According to MS2, B2 IrAl in Pm3̄m has a calculated energy gap of 0.0 eV.
According to r²SCAN, Rb2OsNbO6 in P-6m2 has a maximum local moment m_max of 1.16 Bohr magnetons, a μ_0M of 0.00 T and an energy gain of the FM state over the most stable alternative spin configuration of -190 meV per magnetic atom.
According to PET-MAD-S 1.6+D3(BJ) (machine-learned potential), Hf₃ZrS₅Se₃ in Pm (remark: without LO-TO splitting) has a highest phonon wavenumber at q = 0 (without LO–TO splitting) of 318 cm^-1.
At the r²SCAN level, KNa2(IO3)3 in P3c1 shows a calculated energy gap of 3.3 eV.
At the r2SCAN+rVV10 level, Ca(OH)I in P6₃mc shows a net magnetic moment μ of 0.0 Bohr magnetons per atom.
At the r²SCAN level, ScO(HCO₂) in Pmm2 shows an optical dielectric constant of 3.35, a lowest zone-centre optical mode frequency of -151 cm^-1 and a wavenumber of the highest vibrational mode at the Brillouin zone center with TO–LO splitting of 3059 cm^-1.
At the r²SCAN level, BaLa2H7 in I4/mmm shows a volume per atom of 15 Å3/atom.
According to LDA, cubic BaTiO3 in Pm-3m (+2% uniaxial strain along [001]) (remark: doubtful) has a hole effective mass m_h* harmonically averaged over directions of 1.202 m0.
At the r2SCAN+rVV10 level, LiCa₂PtN₂ (lithium calcium platinum nitride) in Pmmm shows a volume per atom of 16 Å3/atom.
At the MS2 level, B₂NP in P4̄m2 shows a conduction-band effective mass of 0.30 m0.
At the LDA level, ScY₂AlN₄ (scandium yttrium aluminum nitride) in Cmmm shows a bulk modulus B_0 of 191 GPa.
According to r2SCAN+D4, NbSeCl₃ in P2/c has a formation energy of -1.4 eV/atom.